Calculated properties

ZrTiMn$_2$Ge$_2$ (Pmc2$_1$) by r2SCAN+DMFT at 600 K with a fixed double counting, paramagnetic → paramagnetic DMFT band gap 0.0 eV, instantaneous local moment (DFT+DMFT) 2.81 μ_B, DMFT persistent local moment 2.18 μ_B
BaLaNb$_2$O$_7$ (Imma), double counting: fixed, bands: r2scan, kelvin: 600 by r2SCAN+DMFT at 600 K with a fixed double counting, paramagnetic → paramagnetic DMFT band gap 0.0 eV, largest persistent on-site moment along one axis in the paramagnetic DMFT solution 0.39 μ_B, largest equal-time local moment along one axis in DMFT 1.41 μ_B
Pd$_6$Si (Cmcm) by PBEsol+DMFT at 600 K with a fixed double counting, paramagnetic → paramagnetic DMFT band gap 0.0 eV, ratio of the DMFT effective mass to the band mass 1.06, linear specific-heat coefficient γ (DMFT, per f.u.) 6.3 mJ/(mol K²), largest equal-time local moment along one axis in DMFT 0.69 μ_B, largest persistent on-site moment along one axis in the paramagnetic DMFT solution 0.03 μ_B
V$_2$Pd$_4$Cu (Immm), double counting: fixed, bands: pbesol, kelvin: 600 by PBEsol+DMFT at 600 K with a fixed double counting, paramagnetic → paramagnetic DMFT band gap 0.0 eV, ratio of the DMFT effective mass to the band mass 1.64, linear specific-heat coefficient γ (DMFT, per f.u.) 25.5 mJ/(mol K²), largest persistent on-site moment along one axis in the paramagnetic DMFT solution 0.92 μ_B, largest equal-time local moment along one axis in DMFT 2.17 μ_B
LaCoC (P4$_2$/mmc), double counting: fixed, bands: r2scan, kelvin: 600 by r2SCAN+DMFT at 600 K with a fixed double counting, paramagnetic → paramagnetic DMFT band gap 0.0 eV, largest persistent on-site moment along one axis in the paramagnetic DMFT solution 0.48 μ_B, largest equal-time local moment along one axis in DMFT 1.47 μ_B
pyrochlore Gd$_2$Mo$_2$O$_7$, u: 3.8, j: 0.0, double counting: following, bands: r2scan, kelvin: 600 by r2SCAN+DMFT at 600 K with U = 3.8 eV and J = 0 eV, paramagnetic → paramagnetic DMFT band gap 0.0 eV, largest persistent on-site moment along one axis in the paramagnetic DMFT solution 0.47 μ_B, largest equal-time local moment along one axis in DMFT 1.26 μ_B
Cr$_5$Co$_{11}$Ga$_8$ (P-42m), double counting: fixed, kelvin: 600 by PBEsol+DMFT at 600 K with a fixed double counting, paramagnetic → paramagnetic DMFT band gap 0.0 eV, DMFT persistent local moment 2.10 μ_B, instantaneous local moment (DFT+DMFT) 2.78 μ_B
BaNd2Mn2O7 (I4/mmm), double counting: following, bands: pbesol, kelvin: 600 by PBEsol+DMFT at 600 K, paramagnetic (remark: 4f levels left out; 4f moments left out) → paramagnetic DMFT band gap 0.0 eV, largest persistent on-site moment along one axis in the paramagnetic DMFT solution 3.86 μ_B, largest equal-time local moment along one axis in DMFT 3.989 μ_B
ScNi$_2$Pd$_4$ (Cmmm), double counting: fixed, bands: pbesol, kelvin: 600 by PBEsol+DMFT at 600 K with a fixed double counting, paramagnetic → paramagnetic DMFT band gap 0.0 eV, ratio of the DMFT effective mass to the band mass 2.58, linear specific-heat coefficient γ (DMFT, per f.u.) 64.1 mJ/(mol K²), largest persistent on-site moment along one axis in the paramagnetic DMFT solution 0.57 μ_B, largest equal-time local moment along one axis in DMFT 1.06 μ_B
MoMnAs$_2$ (P2$_1$/m), double counting: fixed, bands: r2scan, kelvin: 600 by r2SCAN+DMFT at 600 K with a fixed double counting, paramagnetic → paramagnetic DMFT band gap 0.0 eV, largest persistent on-site moment along one axis in the paramagnetic DMFT solution 3.22 μ_B, largest equal-time local moment along one axis in DMFT 3.46 μ_B
Ti$_2$Nb$_2$C$_3$ (R-3m), double counting: fixed, bands: r2scan, kelvin: 600 by r2SCAN+DMFT at 600 K with a fixed double counting, paramagnetic → paramagnetic DMFT band gap 0.0 eV, ratio of the DMFT effective mass to the band mass 1.06, linear specific-heat coefficient γ (DMFT, per f.u.) 3.7 mJ/(mol K²), largest persistent on-site moment along one axis in the paramagnetic DMFT solution 0.00 μ_B, largest equal-time local moment along one axis in DMFT 1.65 μ_B
BaNi2Pd3 (P6/mmm), double counting: fixed, kelvin: 600 by PBEsol+DMFT at 600 K with a fixed double counting, paramagnetic → paramagnetic DMFT band gap 0.0 eV, largest persistent on-site moment along one axis in the paramagnetic DMFT solution 0.90 μ_B, largest equal-time local moment along one axis in DMFT 1.05 μ_B
Hf$_4$VC$_3$As$_2$ (P-3m1), double counting: fixed, bands: r2scan, kelvin: 600 by r2SCAN+DMFT at 600 K with a fixed double counting, paramagnetic → paramagnetic DMFT band gap 0.0 eV, largest persistent on-site moment along one axis in the paramagnetic DMFT solution 0.68 μ_B, largest equal-time local moment along one axis in DMFT 1.96 μ_B